Computed values

r²SCAN+rVV10 gives amorphous Al43Si38Zr10B9 oxynitride with 16% N (remark: a learned potential made the glass) a c$_v$ (harmonic, 100 K) of 0.223 J g⁻¹ K⁻¹, a c$_v$ (harmonic, 150 K) of 0.371 J g⁻¹ K⁻¹, a c$_v$ (harmonic, 200 K) of 0.501 J g⁻¹ K⁻¹, a c$_v$ (harmonic, 250 K) of 0.609 J g⁻¹ K⁻¹, a c$_v$ (harmonic, 300 K) of 0.697 J g⁻¹ K⁻¹ and a c$_v$ (harmonic, 400 K) of 0.826 J g⁻¹ K⁻¹. r²SCAN+rVV10 predicts that (Al$_2$O$_3$)$_{0.565}$(MgO)$_{0.387}$(La$_2$O$_3$)$_{0.048}$ glass (remark: a learned potential made the glass) has a c$_v$ (harmonic, 100 K) of 0.224 J g⁻¹ K⁻¹, a c$_v$ (harmonic, 150 K) of 0.385 J g⁻¹ K⁻¹, a c$_v$ (harmonic, 200 K) of 0.525 J g⁻¹ K⁻¹, a c$_v$ (harmonic, 250 K) of 0.638 J g⁻¹ K⁻¹, a c$_v$ (harmonic, 300 K) of 0.725 J g⁻¹ K⁻¹ and a c$_v$ (harmonic, 400 K) of 0.844 J g⁻¹ K⁻¹. r²SCAN predicts that Fe$_{66}$W$_{15}$B$_{10}$C$_9$ glass (remark: a learned potential made the glass) has a c$_v$ (harmonic, 500 K) of 0.355 J g⁻¹ K⁻¹ and a c$_v$ (harmonic, 600 K) of 0.360 J g⁻¹ K⁻¹. r²SCAN+rVV10 predicts that (ZnO)$_{0.513}$(GeO$_2$)$_{0.256}$(WO$_3$)$_{0.205}$(Al$_2$O$_3$)$_{0.026}$ glass (remark: a learned potential made the glass) has a c$_v$ (harmonic, 100 K) of 0.201 J g⁻¹ K⁻¹, a c$_v$ (harmonic, 150 K) of 0.284 J g⁻¹ K⁻¹, a c$_v$ (harmonic, 200 K) of 0.346 J g⁻¹ K⁻¹, a c$_v$ (harmonic, 250 K) of 0.393 J g⁻¹ K⁻¹, a c$_v$ (harmonic, 300 K) of 0.429 J g⁻¹ K⁻¹ and a c$_v$ (harmonic, 400 K) of 0.478 J g⁻¹ K⁻¹.